DFT results

Q: What does DFT (PBEsol) give for a neutral C vacancy (site 3 of 3) in ZrTi7C4 (Pm) (36-atom cell)?
A: The density of states within about 0.4 eV of the Fermi energy is 0.720 states/eV per atom.

Task: estimate the r2SCAN+SOC result for Lu substituting for Y in tetragonal YC2 (I4/mmm) (1 in 8).
Answer: substitution energy E_sub 0.22 eV

Q: What does r2SCAN with HSE06 band edges give for As vacancy in Ga7AlAs8 (F-43m) (site 16e at 0.88 0.88 0.88, in the growth that favours it most) (remark: further charges may be stable)?
A: The E_f(q = -3, EF = E_VBM) is 5.94 eV.

Task: estimate the r2SCAN meta-GGA result for Fe4Pd15Bi (P4/mmm, No. 123).
Answer: Vzz(Bi) 10.6 ×10²¹ V/m², (Vxx − Vyy)/Vzz at the Bi site 0.00, Bi quadrupolar coupling constant CQ (absolute value) 108 MHz and max. NQR freq. (Bi) 18.0 MHz

Q: What does r2SCAN meta-GGA give for Y2CF2 (P-3m1)?
A: The min. optical phonon freq. at Γ (imag. as negative) is 139.0 cm^-1, the average ε∞ is 6.110 and the orientationally averaged refractive index in the long-wavelength limit is 2.472.

Task: estimate the HSE06 hybrid DFT result for the H-vacancy pair (H_i–V_Sc) in cubic scandium oxide (Ia-3, No. 206) (remark: the host may rearrange around v_Sc–H_i(+2); the host may rearrange around v_Sc(+1)).
Answer: pair binding energy for V_Sc^{+} + H_i^{+} → (V_Sc-H_i)^{2+} (positive means attraction) 0.87 eV

Task: estimate the r2SCAN meta-GGA result for TmCd3 (Cmcm, No. 63).
Answer: L* (CIELAB colour) 81, redness (a*) 0.00, CIE b* 3 and CIELAB chroma C* 3

Task: estimate the r2SCAN+U result for CuNbWO6 (R3, No. 146).
Answer: density ρ 6.70 g/cm3 and energy relative to the most stable decomposition products 44 meV per atom

Q: What does r2SCAN+U give for calcium manganese pyrophosphate (P-1, No. 2) (600 K)?
A: The cubic force at classical thermal amplitudes (% of harmonic) is 18, the percentage contribution of four-phonon processes to the scattering of heat-carrying phonons is 23 and the Wigner coherence term as a percentage of total κL is 45.

Task: estimate the r2SCAN meta-GGA result for Zr2Rh2Sn (P4/mbm, No. 127).
Answer: ε2 at 3 eV excluding the intraband (Drude) term 19 and ε2 at 5 eV excluding the intraband (Drude) term 12

Task: estimate the r2SCAN meta-GGA result for Ba2Ag(BO3)2 (C2/m, No. 12) (600 K).
Answer: lattice thermal conductivity (kL) 1.6 W/(m·K), isotopically pure lattice thermal conductivity 1.6 W/(m·K), κL at 100 nm grain size 1.4 W/(m·K), thermal diffusivity α (lattice only) 0.61 mm²/s, CV 2.55 MJ/(m³ K) and specific-heat-weighted anharmonic phonon linewidth in percent of frequency 6.4

Q: What does r2SCAN meta-GGA give for Ni6Cu5Si (Cmmm)?
A: The bare conduction-electron plasma energy Ep is 4.10 eV, the lowest unscreened intraband plasma energy over electric-field directions is 3.83 eV, the ħω of the lowest plasmon is 15.21 eV, the −ε1/ε2 at 633 nm is 0.54, the αs (opaque sample) is 35 % and the visible light transmission (VLT) through a 10 nm film is 28 %.

Task: estimate the r2SCAN shifted to the HSE06 gap result for ScPaTiO6 (P-31c, No. 163).
Answer: E_onset (direct absorption, α = 1/μm) 4.54 eV, theoretical absorption onset energy minus bandgap 0.21 eV, E_onset (direct absorption, α = 10/μm) 4.87 eV, direct contribution to the absorption coefficient at 589 nm 0.00 per μm and ideal solar cell efficiency η (thickness L = 0.5 μm, direct absorption) 0.0 %

Q: What does DFT (PBEsol) give for CoPd2Ni5 (Immm, No. 71)?
A: The average volume per atom is 11.7 Å^3/atom.

Q: What does rev-vdW-DF2 give for ZrTaMo2S8 (Pmm2, No. 25) (-1% (010) biaxial strain)?
A: The density of states within about 0.4 eV of the Fermi energy is 0.535 states/eV per atom, the E(ε) − E(0) is 2.910 meV per atom and the average in-plane normal stress (+ tensile, − compressive) is -2.327 GPa.

Q: What does r2SCAN meta-GGA give for Sr2Ni4GeSi (P-3m1)?
A: The λ at the reflectance dip is 580 nm and the reflectivity at the bottom of the spectral dip is 43 %.

Q: What does DFT-LDA give for Ga on a lattice site (Ga_Al) in hexagonal close-packed aluminum (1 in every 48 substituted)?
A: The density of states within about 0.4 eV of the Fermi energy is 0.438 states/eV per atom.

Task: estimate the HSEsol result for Mg6La4CuAg (Fmm2, No. 42).
Answer: density of states within about 0.4 eV of the Fermi energy 0.648 states/eV per atom

Q: What does r2SCAN meta-GGA give for TlAgZn2O4 (I-42m, No. 121)?
A: The average volume per atom is 14.2 Å^3/atom.

Q: What does r2SCAN+rVV10 give for BaCaGeS4 (P21/m, No. 11)?
A: The modulus of volume elasticity is 39 GPa.

Q: What does HSE06 hybrid DFT give for ScCu2Ga (P4/mmm, No. 123)?
A: The min. optical phonon freq. at Γ (imag. as negative) is 108.3 cm^-1.

Q: What does r2SCAN+rVV10 with HSE06 band edges give for a Bi-on-Ba antisite (Bi_Ba) in Ba2BiInS5 (Cmc21, No. 36) (site 4a: 0 0.11 0)?
A: The 0–0 transition energy for hole capture starting from charge state 0 is 1.91 eV, the reorganization energy for hole capture by the q = 0 defect is 0.43 eV, the average vibrational quantum for hole capture by a center of charge 0 is 22 meV, the HR factor S, lower limit (h⁺ capture, charge state 0) is 19.6, the classical barrier for nonradiative hole capture in charge state 0 is 1.27 eV and the peak emission energy Eem for hole capture at charge 0 (if radiative) is 1.48 eV.

Q: What does r2SCAN+rVV10 give for a neutral Sc-on-Y antisite (Sc_Y) in YSc2Pd4In (R-3m, No. 166) (32-atom supercell, elemental reference states) (remark: doubtful: it includes the strain energy of another functional's geometry)?
A: The E_f is -0.21 eV.

Task: estimate the r2SCAN shifted to the HSE06 gap result for BaSrInNbO6 (F-43m, No. 216).
Answer: E_onset (direct absorption, α = 10/μm) 5.57 eV, direct contribution to the absorption coefficient at 589 nm 0.00 per μm and ideal solar cell efficiency η (thickness L = 0.5 μm, direct absorption) 0.0 %

Q: What does r2SCAN meta-GGA give for melilite-type Ba2ZnGe2OS6?
A: The elastic stiffness constant C11 is 77.4 GPa, the elastic stiffness constant C12 is 35.4 GPa, the elastic stiffness constant C13 is 28.8 GPa, the elastic stiffness constant C33 is 73.1 GPa, the elastic stiffness constant C44 is 19.5 GPa and the elastic stiffness constant C66 is 23.3 GPa.

Task: estimate the r2SCAN with HSE06's shift result for amorphous Ge39As31Te30 (remark: a learned potential made the glass).
Answer: refractive index at 1550 nm 4.694

Q: What does HSE06 hybrid DFT give for the (0 1 0) triclinic nickel metavanadate surface (terminated by 3 O, with V beneath, from the bulk band edges)?
A: The surface electron affinity (EA) is 5.35 eV.

Task: estimate the r2SCAN+rVV10 with HSE06 band edges result for Cmc21 Ca3Ti2O7(110) covered by Pna21 ZnSiN2(010).
Answer: ΔEv (film relative to the substrate) 1.20 eV and ΔEc (film relative to the substrate) 2.05 eV

Q: What does r2SCAN meta-GGA give for Mg2Rh (Pnma, No. 62)?
A: The intraband plasma frequency is 4.52 eV, the r.m.s. Fermi speed is 5.79 ×10⁵ m/s, the resistivity–mean free path product (ρλ) is 14.5 ×10⁻¹⁶ Ω m², the lowest free-carrier plasma energy is 4.11 eV, the Drude plasma energy (maximum over directions) is 4.86 eV and the ρλ along the most favorable axis is 12.3 ×10⁻¹⁶ Ω m².

Q: What does r2SCAN+D3(BJ) give for CBrN (I4mm, No. 107) (2 GPa)?
A: The median optical transition energy is 8.479 eV.

Q: What does r2SCAN meta-GGA give for VRh8 (I4/mmm, No. 139)?
A: The real dielectric function ε1(633 nm) is -35 and the ε″(633 nm) is 40.

Q: What does r2SCAN meta-GGA give for BaPtSi (P213, No. 198)?
A: The DOS at the Fermi level (SOC included) is 0.21 per eV per atom.